Computed values

* Cu<sub>2</sub>HgSiTe<sub>3</sub>Se (Cm), interstitial H atom (H<sub>i</sub>): r2SCAN+rVV10, against HSE06's band edges depth of the deepest CTL from the closest band edge 0.31 eV, E<sub>C</sub> − E<sub>D</sub> 0.31 eV, defect acceptor level above the valence band edge 0.40 eV, formation energy of interstitial H⁺ with the Fermi level at the valence band maximum 1.28 eV